First-principles data

orthorhombic Ca2 Cu1 O3 (#71); DFT-r2SCAN; unit-cell volume 148.7 Å³; number of formula units Z 2
orthorhombic Ga1 In2 Sb3 (#44); DFT (LDA); unit-cell volume (Z = 2) 380.0 Å³; volume per atom 31.66 Å³
monoclinic C<sub>4</sub>H<sub>8</sub>N<sub>2</sub>O (#14); r2SCAN+rVV10; unit-cell volume 461.4 Å³; number of formula units Z 4
rhombohedral Cu1 Se2 Zn1 (#160); DFT-r2SCAN; unit-cell volume (hexagonal axes, Z = 3) 257.1 Å³
InGaAl4Sb4P2 (Cm); DFT-r2SCAN; unit-cell volume 649.2 Å³; number of atoms in the cell 24
orthorhombic Ni1 O1 (#63); DFT-r2SCAN; unit-cell volume (8 atoms) 73.19 Å³
NpIr2Ge2 (I4/mmm); DFT (LDA); unit-cell volume 168.6 Å³; number of atoms in the cell 10
orthorhombic Bi1 S3 Sm1 (#62); r2SCAN+rVV10; unit-cell volume 476.8 Å³; number of formula units Z 4; volume per atom 23.84 Å³
monoclinic Ag1 F7 Ru1 (#15); r2SCAN+rVV10; unit-cell volume 528.5 Å³; number of atoms in the cell 36
orthorhombic Ca2 Fe2 O5 (#46); r2SCAN+U; unit-cell volume (Z = 4) 447.5 Å³
cubic Ag3 F1 O4 S1 (#215); optB86b-vdW; unit-cell volume 124.6 Å³; number of atoms in the cell 9; volume per atom 13.84 Å³
hexagonal B1 Hf3 Nb3 Sn2 (#189); DFT-r2SCAN; unit-cell volume 169.8 Å³; number of atoms in the cell 9; volume per atom 18.87 Å³
triclinic C<sub>15</sub>H<sub>9</sub>Br<sub>3</sub>N<sub>2</sub>O<sub>4</sub>S (#2); r2SCAN+rVV10; unit-cell volume 799.7 Å³; number of atoms in the cell 68
tetragonal In1 Pt2 Zr1 (#123); PET-OMAD-S (machine-learned potential); unit-cell volume 71.37 Å³; number of formula units Z 1
hexagonal Sr1 Te1 (#194); DFT-r2SCAN; unit-cell volume 152.6 Å³; number of formula units Z 2
Sr3Mn2MoO9 (P-3m1); r2SCAN+U; unit-cell volume 183.0 Å³; number of formula units Z 1